Computed values

We ran r²SCAN+U+rVV10 on Br₆KLiW (P3̄1c) and found that its W–Br nearest-neighbor distance is 2.56 Å, its Li–Br nearest-neighbor distance is 2.71 Å and its K–Br nearest-neighbor distance is 3.20 Å.
We ran r2SCAN on AuNbTi₂ (P4/mmm) and found that its absorptive part of the interband relative permittivity at 0.5 eV is 98, its absorptive part of the interband relative permittivity at 0.75 eV is 57, its absorptive part of the interband relative permittivity at 1 eV is 50, its absorptive part of the interband relative permittivity at 1.25 eV is 40, its absorptive part of the interband relative permittivity at 1.5 eV is 40 and its absorptive part of the interband relative permittivity at 2 eV is 23.
We ran HSE06 + SOC on electron carriers in Cl₇Cs₃Mg₂ (I4/mmm) and found that its Seebeck coefficient S at T = 300 K and doping concentration 1e+18 cm⁻³ is -390 μV K⁻¹, its Seebeck coefficient S at T = 300 K and doping concentration 1e+19 cm⁻³ is -201 μV K⁻¹ and its Seebeck coefficient S at T = 300 K and doping concentration 1e+20 cm⁻³ is -64 μV K⁻¹.
We ran DD-r²SCANH with spin-orbit coupling on O₆PbSr₂Ti (P2₁/c) and found that its calculated E_gap is 3.74 eV.
When BHf₂Sn (R3̄m) is calculated with r2SCAN, the absorptive part of the interband relative permittivity at 0.5 eV is 26, the absorptive part of the interband relative permittivity at 0.75 eV is 23, the absorptive part of the interband relative permittivity at 1 eV is 26, the absorptive part of the interband relative permittivity at 1.25 eV is 23, the absorptive part of the interband relative permittivity at 1.5 eV is 20 and the absorptive part of the interband relative permittivity at 2 eV is 21.
We ran r2SCAN on Pd₂Sn₂Sr (C2/m) and found that its color coordinate L* is 80, its redness (a*) is -3, its yellowness (b*) is 17 and its CIE 1976 a,b chroma is 17.
When KPaS₂ (R3̄m) is calculated with r²SCAN+rVV10, the V_zz(K) is -1.88 ×10²¹ V/m², the K-site field-gradient asymmetry parameter is 0.04, the K quadrupolar coupling constant C_Q (absolute value) is 2.74 MHz, the highest nuclear quadrupole resonance frequency of potassium is 1.37 MHz, the V_zz(S) is 0.30 ×10²¹ V/m² and the S-site field-gradient asymmetry parameter is 0.89.
When a sulfur self-interstitial (Sᵢ) in OSZn₂ (I4̄2d) is calculated with r²SCAN with HSE06 band edges, the transition level ε(2+/1+) measured from the VBM is 0.64 eV, the transition level ε(2+/1+) measured down from the CBM is 1.92 eV, the transition level ε(1+/0) measured from the VBM is 0.70 eV and the transition level ε(1+/0) measured down from the CBM is 1.85 eV.
When AgCuRb₂Te₂ (P6̄m2) is calculated with evGW@r²SCAN, the calculated E_gap is 1.47 eV.
When LaNbO₆Te (P1̄) is calculated with r2SCAN, the low-frequency dielectric constant is 17.7.
When BaCaO₇V₂ (Pnma) (at T = 300 K) is calculated with r2SCAN, the κ_L,a is 0.70 W/m·K, the b-axis lattice thermal conductivity is 1.0 W/m·K and the lattice thermal conductivity along [001] is 0.81 W/m·K.
When fluorine substituting for oxygen complexed with a hydrogen interstitial defect (F_{O}–Hᵢ) in zirconium orthosilicate (I4₁/amd) is calculated with r2SCAN, the metastable transition level ε(2+/1+) measured from the VBM is 4.56 eV and the metastable transition level ε(1+/0) measured from the VBM is 1.57 eV.
When Ba₂CrO₆Y (Fm3̄m) is calculated with r²SCAN+U, the magnetization M is 0.10 μB/atom.
We ran r2SCAN on glassy H₅Si₉₅ (mass density 2.219 g cm⁻³) (remark: a learned potential made the glass) and found that its static relative permittivity is 14.715.
We ran r²SCAN+U on BaO₈P₂V (P1̄) and found that its per-atom electron population of the occupied Ba(5p) states is 6.0, its band center ε_5p − E_VBM of occupied Ba states is -11.15 eV, its per-atom electron population of the occupied V(3d) states is 2.9, its band center ε_3d − E_VBM of occupied V states is -3.80 eV, its per-atom electron population of the occupied P(3p) states is 1.0 and its band center ε_3p − E_VBM of occupied P states is -5.92 eV.
We ran r²SCAN+rVV10 with HSE06 band edges on Pnnm Ti2Se(010) on P63mc InN(10-10) (remark: this method failed a lab check: a barrier's change between two metals on one substrate) and found that its n-type SBH is -0.73 eV and its p-type SBH is 1.41 eV.
We ran r²SCAN + SOC on Co2Ni5Pd4 (C2/m) and found that its BH_max limit is 122 kJ/m³ and its magnetic polarization J (spin only) is 0.78 T.
We ran r2SCAN on CsIn₃ (I4̄m2) and found that its Cs-projected ⟨ω_ph⟩ is 47 cm⁻¹ and its In-projected ⟨ω_ph⟩ is 92 cm⁻¹.
When sodium substituting for strontium (Na_{Sr}) in GaSiSr (I4₁md) (substitution level 1/10) is calculated with PBEsol, the energy of substitution is 1.70 eV.
When LaFeCoP2 (I-4m2) is calculated with r2SCAN, the average QTAIM atomic volume of La is 20.9 Å^3, the average QTAIM atomic volume of Fe is 11.0 Å^3, the average QTAIM atomic volume of Co is 11.3 Å^3 and the average QTAIM atomic volume of P is 17.9 Å^3.
We ran HSE06 + SOC on CaSn5Se6 (C2/m) and found that its thermoelectric power of the undoped crystal at 300 K with density-of-states scattering is 73 μV K⁻¹, its thermoelectric power of the undoped crystal at 600 K with density-of-states scattering is 68 μV K⁻¹ and its thermoelectric power of the undoped crystal at 900 K with density-of-states scattering is 28 μV K⁻¹.
When C₂NO₃Y₆ (C2/m) is calculated with r2SCAN, the free-carrier plasma frequency is 3.68 eV, the v_F,rms is 7.36 ×10⁵ m/s, the ρλ is 27.1 ×10⁻¹⁶ Ω m², the smallest principal plasma frequency is 3.56 eV, the plasma frequency along the direction where it is highest is 3.86 eV and the ρ × λ (best axis) is 24.4 ×10⁻¹⁶ Ω m².
We ran r²SCAN+rVV10 with HSE06 band edges on Pmn21 WTe2(001) on F-43m CdSe(110) (remark: this method failed a lab check: a barrier's change between two metals on one substrate) and found that its n-type SBH is 0.113 eV and its p-type SBH is 1.28 eV.
When digallium pentatelluride (C2/m) (at T = 300 K) is calculated with r²SCAN+rVV10, the median group speed of heat-carrying modes in the direction of poorest heat conduction is 0.84 km s⁻¹ and the median lifetime of heat-carrying phonons along the direction of lowest thermal conductivity is 40 ps.